Calculations on GeSiO4 in #9 with revTPSS yield a unit-cell volume (24 atoms) of 375.1 Å³. With r²SCAN, we obtain for rock salt barium oxide in #225 a unit-cell volume of 170.3 Å³, a number of formula units Z of 4 and a volume per atom of 21.28 Å³. With r2SCAN+U, we obtain for BaMnAsF in P4/nmm a unit-cell volume of 179.0 Å³ and a number of formula units Z of 2. Calculations on NiInLa2B2N2 in #115 with r²SCAN yield a unit-cell volume of 116.9 Å³, a number of atoms in the cell of 8 and a volume per atom of 14.61 Å³. With EAM (force field), we obtain for 2H-gold a unit-cell volume of 33.94 Å³ and a number of atoms in the cell of 2. Calculations on Ti2B2S in #194 with r2SCAN+rVV10 yield a unit-cell volume (Z = 2) of 108.1 Å³. With r²SCAN, we obtain for SnCuNi2 in #225 a unit-cell volume of 207.0 Å³, a number of formula units Z of 4 and a volume per atom of 12.94 Å³. With PET-MAD-S 1.6 (machine-learned potential), we obtain for CsBr2 in #139 a unit-cell volume (12 atoms) of 539.8 Å³. Calculations on Bi6Ca4O13 in #38 with GGA-PBEsol yield a unit-cell volume of 735.6 Å³ and a number of formula units Z of 2. With PET-OMat-S (machine-learned potential), we obtain for Pd5Pt2Fe7 in #123 a unit-cell volume (14 atoms) of 193.9 Å³. With GGA-PBE, we obtain for AlMo3 in #71 a unit-cell volume of 124.4 Å³ and a number of formula units Z of 2. Calculations on ilmenite-type MgSnO3 in R-3 with r²SCAN yield a unit-cell volume (hexagonal axes) of 338.7 Å³ and a number of formula units Z of 6.